Computed values

AlZnRhCo (F-43m, No. 216) / r2SCAN meta-GGA / nearest-neighbour Co–Al distance 2.54 Å / nearest-neighbour Co–Zn distance 2.54 Å / nearest-neighbour Rh–Zn distance 2.54 Å
Hf0.743Zr0.257S2 (P-3m1, No. 164), configurationally random alloy / r²SCAN+rVV10 / cell volume per atom 22.5 Å³ per atom
Zr3CN2 (P-3m1), (10-11) surface, ending in half a plane of Zr over N, Zr and C / r2SCAN meta-GGA / tensile surface stress τ averaged over in-plane directions 1.2 N/m
Ni4Cu3AgO12 (Im-3, No. 204) / r²SCAN+U / O 2p electron count per atom (filled states) 4.9 / O 2p-band center vs. E_F (occupied states) -3.51 eV
ZrTlKS3 (P21/m, No. 11) / r²SCAN+rVV10 / V_zz(Zr) 2.06 ×10²¹ V/m² / EFG asymmetry (Zr) 1 / magnitude of e²qQ/h at the Zr site 8.79 MHz / highest ν_NQR(Zr) 2.33 MHz
β-tin tetraborate / r2SCAN meta-GGA / magnetization M 0.00 μB/atom
CuLuO2 (P63/mmc, No. 194), mobile electrons / r²SCAN + SOC / peak thermoelectric power factor per relaxation time at 900 K 51 ×10¹⁰ W/(m K² s)
Cr3AlZn2Se8 (R-3m, No. 166) / r2SCAN meta-GGA / single-axis rms displacement u_rms (Zn, 298 K) 0.096 Å / single-axis rms displacement u_rms (Al, 298 K) 0.093 Å / single-axis rms displacement u_rms (Cr, 298 K) 0.079 Å / single-axis rms displacement u_rms (Se, 298 K) 0.081 Å